Computed values

| compound | space group | theory | remark | result |
|---|---|---|---|---|
| In$_{2}$AlF$_{6}$ | No. 12 | DFT-r2SCAN | has imaginary modes; without LO-TO splitting | highest phonon wavenumber at q = 0 (without LO–TO splitting) 606 cm^-1 |
| Ca$_{4}$AgAl$_{3}$ | No. 25 | DFT-r2SCAN | - | elastic tensor component C$_{44}$ 29.7 GPa; elastic tensor component C$_{55}$ 21.6 GPa; elastic tensor component C$_{66}$ 34.7 GPa |